- ScPd3(100)/Cu2CdSnS4(001) junction: r2SCAN+rVV10 (remark: this method failed a lab check: work of separation) work of separation 1.97 J/m2
- P-31m BaSb2O6(11-20) on I-42m Cu2ZnSiTe4(001): r2SCAN+rVV10 work of separation 0.52 J/m2, shortest nearest-neighbor distance across the interface 1.92 Å, interface dipole potential step ΔV -0.04 eV
- Amm2 BaTiO3(100) on Fm-3m GeTe(100): r2SCAN+rVV10 work of separation 0.70 J/m2, shortest nearest-neighbor distance across the interface 2.97 Å, interface dipole potential step ΔV 0.79 eV
- MnPt(110)/c-BN(110) junction: r2SCAN+rVV10 (remark: this method failed a lab check: work of separation) work of separation 1.88 J/m2
- tetragonal BaTiO3(100)/Cu3TaTe4(110) junction: r2SCAN+rVV10 work of separation 0.508 J/m2, shortest nearest-neighbor distance across the interface 1.96 Å, interface dipole potential step ΔV -0.317 eV
- I-42d AgGaS2(101) on R-3m LiRhO2(10-14): r2SCAN+rVV10 work of separation 1.13 J/m2, shortest nearest-neighbor distance across the interface 1.91 Å, interface dipole potential step ΔV 1.59 eV
- rhombohedral BaTiO3(11-20)/SrTa2O6(100) junction: r2SCAN+rVV10 work of separation 2.46 J/m2, shortest nearest-neighbor distance across the interface 2.13 Å, interface dipole potential step ΔV -0.17 eV
- Pt(111)/V2AlC(0001) junction: r2SCAN+rVV10 work of separation 6.85 J/m2, shortest nearest-neighbor distance across the interface 2.63 Å, Φ(Pt) − Φ(V2AlC) 0.826 eV
- TiSi(210)/Mg2SiO4(010) junction: r2SCAN+rVV10 (remark: this method failed a lab check: work of separation) work of separation 1.39 J/m2
- P63/mmc Ru(0001) on P4/mmm TiAl(101): r2SCAN+rVV10 work of separation 5.04 J/m2, shortest nearest-neighbor distance across the interface 2.36 Å, Φ(Ru) − Φ(TiAl) 0.725 eV
- SrAg5(10-10)/Sr3P4(010) junction: r2SCAN+rVV10 (remark: this method failed a lab check: work of separation) work of separation 1.01 J/m2
- SrTe(100)/Ba3SiO5(001) junction: r2SCAN+rVV10 work of separation 0.59 J/m2, shortest nearest-neighbor distance across the interface 2.30 Å, interface dipole potential step ΔV 2.40 eV